DFT results

FeTaO4 (space group F222) / MACE-MPA-0 (machine-learned potential) / unit cell volume (Z = 4): 308.5 Å³
Cs8Sb2O9 (space group C2/m) / DFT-r2SCAN / unit cell volume (38 atoms): 1034 Å³ / volume per atom: 27.22 Å³
AsAlNSb (space group R3m) / DFT-PBEsol / unit cell volume (hexagonal axes): 241.4 Å³ / number of atoms in the cell: 12
SrNiCl6 (space group R-3) / SCAN+rVV10 / unit cell volume (hexagonal axes): 569.0 Å³ / number of atoms in the cell: 24 / volume per atom: 23.71 Å³